Computed values

tetragonal Ag₄RuSc₅ (P4/mmm)
functional: r²SCAN
resistivity times mean free path along worst axis: 14.8 ×10⁻¹⁶ Ω m²

W2Pd3Pt4 (C2/m)
functional: r²SCAN
resistivity times mean free path along worst axis: 23.9 ×10⁻¹⁶ Ω m²

tetragonal Ni₉TaGe₂ (P4/mmm)
functional: r²SCAN
resistivity times mean free path along worst axis: 70.5 ×10⁻¹⁶ Ω m²

hexagonal Zn₃Ir₂RhZr₃ (P-62m)
functional: r²SCAN
resistivity times mean free path along worst axis: 16.5 ×10⁻¹⁶ Ω m²

orthorhombic Ni₆Ca₃Sb₄As₂ (Immm)
functional: r²SCAN
resistivity times mean free path along worst axis: 36.2 ×10⁻¹⁶ Ω m²

AgMgSe2 (P4/mmm)
functional: r²SCAN
resistivity times mean free path along worst axis: 17.2 ×10⁻¹⁶ Ω m²

Hf4CoGe (P4/mcc)
functional: r²SCAN
resistivity times mean free path along worst axis: 20.7 ×10⁻¹⁶ Ω m²
spin polarisation of current: 3 %

monoclinic Au₇Ag₅ (C2/m)
functional: r²SCAN
resistivity times mean free path along worst axis: 12.1 ×10⁻¹⁶ Ω m²